Simulation summary

We ran r2SCAN+rVV10 on ZnHPO4·H2O (P-1, No. 2) and found that its bulk modulus is 57 GPa.
We ran PET-MAD-S 1.6 (machine-learned potential) on Sc4As3S (Cmmm) and found that its bulk modulus is 85 GPa.